DFT results

Crystal; Space group; Theory; Remark; Result
SnMoS3Te; P3m1; BEEF-vdW; -; "unit cell volume (Z = 1) 152.1 Å³; volume per atom 25.35 Å³"
PbPd(CO3)2; P-1; r²SCAN; -; "unit cell volume 138.5 Å³; number of atoms in the cell 10; volume per atom 13.85 Å³"
AgAuZn6; P-6m2; r²SCAN; -; "unit cell volume 118.2 Å³; number of formula units Z 1; volume per atom 14.78 Å³"
strontium nickel oxide Sr3Ni2O6; R-3c; HSE; -; unit cell volume (hexagonal axes, Z = 6) 834.9 Å³
CaCl2; Fm-3m; PET-OMAD-S (machine-learned potential); -; unit cell volume (Z = 4) 290.4 Å³
calcium pyrotantalate; P-1; r²SCAN; -; "unit cell volume 326.3 Å³; number of atoms in the cell 22; volume per atom 14.83 Å³"
FePd3 intermetallic; Pmmm; SevenNet-l3i5 (machine-learned potential); -; "unit cell volume 57.32 Å³; number of formula units Z 1; volume per atom 14.33 Å³"
yttrium iron aluminum carbide YFe2Al2C; P4/mmm; MS-PBEl; -; "unit cell volume (Z = 1) 82.18 Å³; volume per atom 13.70 Å³"
CuFeSe2; I-42d; r2SCAN+rVV10; -; "unit cell volume 332.8 Å³; number of formula units Z 4"
Ba2LaRuO6; R-3; HSE; not the ground state; "unit cell volume (hexagonal axes, Z = 3) 465.7 Å³; volume per atom 15.52 Å³"
TaMoSe2Te2; P3m1; r2SCAN+rVV10; -; "unit cell volume 143.9 Å³; number of atoms in the cell 6; volume per atom 23.98 Å³"
titanium tantalum niobium carbide TiTaNbC3; Imm2; r²SCAN; -; unit cell volume (Z = 2) 130.2 Å³